We ran PET-OMAD-S (machine-learned potential) on IrSnTe4 (#12) and found that its lowest optical phonon at the zone centre (negative if imaginary) is 51.90 cm⁻¹.